Computed values

formula & space group & theory & result \\
\hline
Ba2GaSnAs & P21/m & r2SCAN+rVV10 & elastic stiffness constant C$_{44}$ 23.9 GPa; elastic stiffness constant C$_{55}$ 13.2 GPa; elastic stiffness constant C$_{66}$ 14.6 GPa; elastic stiffness constant C$_{15}$ 2.9 GPa; elastic stiffness constant C$_{25}$ -1.9 GPa; elastic stiffness constant C$_{35}$ 4.0 GPa \\
As1 Au1 O4 & C2/c, #15 & DFT-r2SCAN & elastic stiffness constant C$_{46}$ 1.9 GPa \\
Ag3 Mg3 Pd2 & P-62m, #189 & DFT-r2SCAN & elastic stiffness constant C$_{11}$ 136 GPa; elastic stiffness constant C$_{12}$ 79.3 GPa; elastic stiffness constant C$_{13}$ 63.4 GPa; elastic stiffness constant C$_{33}$ 102 GPa; elastic stiffness constant C$_{44}$ 32.9 GPa \\
B1 H1 O9 P2 Rb1 Sc1 & P-1, #2 & DFT-r2SCAN & elastic stiffness constant C$_{45}$ -1.4 GPa; elastic stiffness constant C$_{46}$ -5.6 GPa; elastic stiffness constant C$_{56}$ -5.2 GPa \\